Simulation summary

* GaTe, two-dimensional (2D) nanosheet: PBE E_vac − E_CBM 3.87 eV
* InSb-I, (110) surface, 11.6 Å thick film: PBEsol E_vac − E_CBM 4.02 eV [experiment: surface electron affinity = 4.59 eV (single crystal, (110) face, photoelectric threshold minus gap)]